Simulation summary

We ran r²SCAN on MgSiAsP (I2_12_12_1) and found that its unit cell volume (16 atoms) is 352.3 Å³ and its volume per atom is 22.02 Å³.